Compound & Space group & Theory & Result \\
\hline
TaIrGa & P$\bar{6}$2m & r2SCAN & plasma frequency ω$_p$ 3.2 eV; v$_F$,rms 0.42 ×10⁶ m/s; electronic density of states N(E$_F$) for both spin directions 0.34 per eV per atom; λ 0.52; electron-phonon coupling parameter for transport 0.61; energy below which phonons contribute 50% of the transport coupling constant λ$_{tr}$ 14 meV \\
CaNi$_2$Si$_2$ & I4/mmm & r2SCAN & plasma frequency ω$_p$ 5.5 eV; v$_F$,rms 0.57 ×10⁶ m/s; ω$_{log}$ 21 meV; Allen–Dynes root-mean-square phonon frequency ω$_2$ 26 meV; product λ⟨ω²⟩ of electron-phonon coupling strength and mean-square phonon energy 230 meV²; energy below which phonons contribute 50% of the EPC constant λ 19 meV \\
SrRu$_2$P$_2$ & I4/mmm & r2SCAN & ħω_p,a 4.0 eV; plasma frequency ω$_p$ along c 3.4 eV \\
GeSbTe$_3$ & R3m & PBEsol+SOC & ħω_p,a 5.0 eV; plasma frequency ω$_p$ along c 4.4 eV \\
monoclinic Pt$_3$Si & - & r2SCAN & plasma frequency ω$_p$ 2.3 eV; v$_F$,rms 0.45 ×10⁶ m/s; ω$_{log}$ 11 meV; Allen–Dynes root-mean-square phonon frequency ω$_2$ 16 meV; product λ⟨ω²⟩ of electron-phonon coupling strength and mean-square phonon energy 31 meV²; energy below which phonons contribute 50% of the EPC constant λ 11 meV \\
Pr3Ni4Ge4 & Immm & r2SCAN & plasma frequency ω$_p$ 3.5 eV; v$_F$,rms 0.36 ×10⁶ m/s; ω$_{log}$ 12 meV; Allen–Dynes root-mean-square phonon frequency ω$_2$ 15 meV; product λ⟨ω²⟩ of electron-phonon coupling strength and mean-square phonon energy 120 meV²; energy below which phonons contribute 50% of the EPC constant λ 12 meV \\
ZrRuSb & F-43m & PBEsol+SOC & plasma frequency ω$_p$ 4.0 eV; v$_F$,rms 0.30 ×10⁶ m/s; electronic density of states N(E$_F$) for both spin directions 1.40 per eV per atom; λ 0.78; electron-phonon coupling parameter for transport 0.79; energy below which phonons contribute 50% of the transport coupling constant λ$_{tr}$ 18 meV \\
TbCo2Si2 & I4/mmm, #139 & r2SCAN & plasma frequency ω$_p$ 4.1 eV; v$_F$,rms 0.47 ×10⁶ m/s; electronic density of states N(E$_F$) for both spin directions 0.43 per eV per atom; λ 0.18; electron-phonon coupling parameter for transport 0.20; energy below which phonons contribute 50% of the transport coupling constant λ$_{tr}$ 23 meV \\